DFT results

Crystal & Space group & Method & E$_{g}$(G0W0) − E$_{g}$(HSE06) [eV] \\
\hline
cubic rubidium lead oxide (Rb$_{2}$Pb$_{2}$O$_{3}$) & I2$_{1}$3 & derived from G₀W₀@HSE06 & 0.91 \\